Computed values

Compound, Symmetry, System, expt., Method, Remark, Theoretical band gap [eV]
Al3NP2, No. 156, -1.6% biaxial strain in the (11-20) plane, -, PBEsol+D3(BJ), doubtful: the gap is so narrow that the bands may be crossed or inverted, 0.11
LaSi2TaO8, No. 119, "(100) face, 10.3 Å film", -, HSE06@PBE, -, 4.94
Na4VO4F, P21, -, -, DD-r2SCANH, -, 8.51
InNb2C, No. 194, on the lattice of Nb2AlC, "unstrained InNb2C (P63/mmc): band gap = 0 eV (a metal, no gap)", DFT (PBE), -, 0.00
Na2LiTaS4, I-42m, -, -, DFT (r2SCAN), -, 2.57
HfBa2PoO6, No. 148, -, -, DD-r2SCANH with spin-orbit coupling, -, 3.49
La2AuO2F3, P-3m1, -, -, hybrid DFT (HSE06), -, 4.11
YPb2F7, No. 1, -, -, r2SCANh, -, 5.83